Simulation summary

TmPS (Pnma), at a temperature of 300 K / r2SCAN / median speed of the phonons responsible for heat conduction along the easiest heat-flow direction 1.8 km s⁻¹ / median τ of heat-carrying phonons along the κ_max direction 12 ps
suzukiite (BaVSi2O7), at a temperature of 600 K / r2SCAN+U / median speed of the phonons responsible for heat conduction along the easiest heat-flow direction 2.7 km s⁻¹ / median τ of heat-carrying phonons along the κ_max direction 3.5 ps
NaYSiS4 (P2_1), at a temperature of 300 K / r2SCAN / median speed of the phonons responsible for heat conduction along the easiest heat-flow direction 2.1 km s⁻¹ / median τ of heat-carrying phonons along the κ_max direction 3.5 ps
BiGaO3 (Pmc2_1), at a temperature of 300 K / r2SCAN / median speed of the phonons responsible for heat conduction along the easiest heat-flow direction 2.2 km s⁻¹ / median τ of heat-carrying phonons along the κ_max direction 5.9 ps
Co2(TeO3)Cl2 (P2_1/m), at a temperature of 300 K / r2SCAN+U+rVV10 / median speed of the phonons responsible for heat conduction along the easiest heat-flow direction 1.8 km s⁻¹ / median τ of heat-carrying phonons along the κ_max direction 7.3 ps
RbBS3 (P2_1/c), at a temperature of 300 K / r2SCAN / median group velocity of heat-carrying phonons along the direction of lowest thermal conductivity 1.3 km s⁻¹ / κ-weighted median phonon lifetime for transport along the least conductive direction 6.6 ps
KSrVO4 (P2_12_12_1), at a temperature of 600 K / r2SCAN / median group velocity of heat-carrying phonons 2.7 km s⁻¹
CrPSeS3 (C2/m), at a temperature of 600 K / r2SCAN+rVV10 / median group velocity of heat-carrying phonons along the direction of lowest thermal conductivity 1.5 km s⁻¹ / κ-weighted median phonon lifetime for transport along the least conductive direction 21 ps